crystal & space group & functional & cell volume V [Å³] & number of atoms in the cell & volume per atom [Å³] \\
\hline
β-ErH2 & Fm-3m & PBE & 134.5 & 12 & 11.21 \\